Calculated properties

K4MnBr6 [R-3c] | r2SCAN+U+rVV10 and HSE06 | ωLO,max: 193 cm^-1
Ca2HfSnN4 [P2/m] | r2SCAN meta-GGA | ωLO,max: 619 cm^-1
CsHoCoSe3 (cesium holmium cobalt selenide) [Cmcm] | r2SCAN+rVV10 and PBEsol+U | ωLO,max: 255 cm^-1
fresnoite-type Ba2VSi2O8 | r2SCAN+U and HSE06 | ωLO,max: 1095 cm^-1